{"formula": "orthorhombic B4P2AsSb", "sg": "Pmm2", "xc": "PET-OMAD-S (machine-learned potential)", "cell volume V [Å³]": 107.6, "number of atoms in the cell": 8}